DFT results

rhombohedral ZrTaC₂ (R3̄m, No. 166) by r²SCAN → optical reflectivity R at 450 nm 33 %, optical reflectivity R at 550 nm 25 %, optical reflectivity R at 633 nm 27 %, optical reflectivity R at 650 nm 30 %